Simulation summary

formula, system, method, remark, result
RuAl2(001) (Fddd) with a Ti3InN(110) (Pm-3m) overlayer, -, r2SCAN+rVV10 with HSE06 band edges, this method failed a lab check: a barrier's change between two metals on one substrate, Φ_Bn 0.84 eV; Φ_Bp -0.25 eV
RhGe/AlN(000-1) stack, -, r2SCAN with HSE06 band edges, this method failed its lab check, Φ_Bn 2.99 eV; Φ_Bp 2.61 eV
I4/mmm ZrAl3(001) on Pnma LaAsTe(001), -, r2SCAN+rVV10 with HSE06 band edges, this method failed a lab check: a barrier's change between two metals on one substrate, Φ_Bn 0.08 eV
AlGaAs2(100) (P-4m2) [zincblende (110)] with an YGe(010) (Cmcm) overlayer, -, r2SCAN+rVV10 with HSE06 band edges, this method failed a lab check: a barrier's change between two metals on one substrate, Φ_Bn 1.13 eV; Φ_Bp 0.62 eV
a-Mg0.9P0.1O1.15/Si, -, r2SCAN with hybrid band edges, a learned potential made the glass; this method failed its lab check, conduction-band offset ΔE_c (barrier for electrons) 1.872 eV; valence-band offset ΔE_v (barrier for holes) 3.289 eV
VPd3/6H-SiC(0001) stack, -, r2SCAN with HSE06 band edges, this method failed its lab check, Φ_Bn 1.35 eV; Φ_Bp 1.56 eV
Co(0001) deposited on HfO2(001) (baddeleyite type), -, r2SCAN+rVV10 with HSE06 band edges, -, Φ_Bn 1.85 eV
Ta5B6 on InP(110), -, r2SCAN with HSE06 band edges, this method failed its lab check, Φ_Bn 0.54 eV; Φ_Bp 0.79 eV
HfSiO4(101) (I4_1/amd) with an YH2(110) (Fm-3m) overlayer, -, r2SCAN+rVV10 with HSE06 band edges, this method failed a lab check: a barrier's change between two metals on one substrate, Φ_Bn 2.34 eV; Φ_Bp 4.95 eV
Pm-3m RuAl(110) on F-43m SiC(110), -, r2SCAN+rVV10 with HSE06 band edges, this method failed a lab check: a barrier's change between two metals on one substrate, Φ_Bn 0.87 eV; Φ_Bp 1.35 eV
monolayer h-BN on Ta(100), -, r2SCAN+rVV10 with HSE06 band edges, -, Φ_Bn 1.667 eV; Φ_Bp 3.954 eV
RhSn2/InAs(110) stack, -, r2SCAN with HSE06 band edges, this method failed its lab check, Φ_Bn -0.48 eV; Φ_Bp 0.73 eV
Cu/AlAs(001) stack, -, r2SCAN with HSE06 band edges, this method failed a lab check: a barrier's change between two contacts on one III–V crystal; this method failed a lab check: a barrier's change between two nitrides or other such compounds on Si or Ge, Φ_Bn 0.96 eV; Φ_Bp 1.04 eV
I4/mcm Cr5B3(112) on P63mc ZnS(10-10) [4H polytype], -, r2SCAN+rVV10 with HSE06 band edges, this method failed a lab check: a barrier's change between two metals on one substrate, Φ_Bn 1.08 eV; Φ_Bp 2.37 eV
RhGe/Ge(110) stack, -, r2SCAN with HSE06 band edges, -, Φ_Bn 0.642 eV; Φ_Bp 0.0109 eV
Tm/Ga2AsSb(001) stack, -, r2SCAN with HSE06 band edges, this method failed a lab check: a barrier's change between two contacts on one III–V crystal; this method failed a lab check: a barrier's change between two nitrides or other such compounds on Si or Ge; 4f levels left out, Φ_Bn -0.173 eV; Φ_Bp 0.584 eV
a-AlTaO4/Ge, -, r2SCAN with hybrid band edges, a learned potential made the glass; this method failed its lab check, conduction-band offset ΔE_c (barrier for electrons) 2.208 eV; valence-band offset ΔE_v (barrier for holes) 3.535 eV
CoO(100) (Fm-3m) with a Mo2N(001) (I4_1/amd) overlayer, -, r2SCAN+rVV10 with HSE06 band edges, this method failed a lab check: a barrier's change between two metals on one substrate, Φ_Bn 1.60 eV; Φ_Bp 2.02 eV
PbTiO3(210) (P4mm) with a TbTe(100) (Fm-3m) overlayer, -, r2SCAN+rVV10 with HSE06 band edges, this method failed a lab check: a barrier's change between two metals on one substrate; 4f levels left out, Φ_Bn 0.145 eV; Φ_Bp 2.71 eV
PtAl2/GaP(100) stack, -, r2SCAN with HSE06 band edges, this method failed its lab check, Φ_Bn 1.27 eV; Φ_Bp 0.96 eV
RuAl2(111) (Fddd) with a TiGe2(010) (Fddd) overlayer, -, r2SCAN+rVV10 with HSE06 band edges, this method failed a lab check: a barrier's change between two metals on one substrate, Φ_Bn 0.81 eV; Φ_Bp -0.21 eV
Pm-3m Pd3Sn(100) on P42/mnm MgF2(100), -, r2SCAN+rVV10 with HSE06 band edges, this method failed a lab check: a barrier's change between two metals on one substrate, Φ_Bn 3.13 eV; Φ_Bp 6.51 eV
Ta/InAlAs2(110) stack, -, r2SCAN with HSE06 band edges, this method failed a lab check: a barrier's change between two contacts on one III–V crystal; this method failed a lab check: a barrier's change between two nitrides or other such compounds on Si or Ge, Φ_Bn 0.66 eV; Φ_Bp 0.70 eV
Cu2GeS3(010) (Cc) with a Sb(0001) (R-3m) overlayer, -, r2SCAN+rVV10 with HSE06 band edges, this method failed a lab check: a barrier's change between two metals on one substrate, Φ_Bn 0.60 eV; Φ_Bp 0.63 eV
a-Zr0.6Be0.4O1.6/4H-SiC, -, r2SCAN with hybrid band edges, a learned potential made the glass; this method failed a lab check: barrier for electrons, conduction-band offset ΔE_c (barrier for electrons) 0.545 eV
CuPd(110) deposited on GeO2(100) (rutile type), -, r2SCAN+rVV10 with HSE06 band edges, -, Φ_Bn -0.19 eV
Na/c-BN(001) stack, -, r2SCAN with HSE06 band edges, this method failed its lab check, Φ_Bn 1.32 eV; Φ_Bp 4.46 eV
SiO2(001) (P4_12_12) with a TaN(100) (Fm-3m) overlayer, -, r2SCAN+rVV10 with HSE06 band edges, this method failed a lab check: a barrier's change between two metals on one substrate, Φ_Bn 3.15 eV; Φ_Bp 4.40 eV
Na(110) on Bi2O3(010) (bismite structure), -, r2SCAN+rVV10 with HSE06 band edges, the interface didn't stay intact, Φ_Bn 1.09 eV
HfO2(10-1) (P2_1/c) with a LaCd(100) (Pm-3m) overlayer, -, r2SCAN+rVV10 with HSE06 band edges, this method failed a lab check: a barrier's change between two metals on one substrate, Φ_Bn 1.01 eV; Φ_Bp 4.65 eV
P in place of N at the interface of Pt(001) on GaN(0001), 1.42×10¹⁴ per cm², DFT (r2SCAN), the cell has a built-in field; a lone dopant may differ; an idealized interface; this method failed its lab check on Si and Ge, electron Schottky barrier height 0.52 eV; hole barrier height 1.83 eV
Rh3Te2/AlGaN2(000-1) stack, -, r2SCAN with HSE06 band edges, this method failed its lab check, Φ_Bn 2.79 eV; Φ_Bp 1.39 eV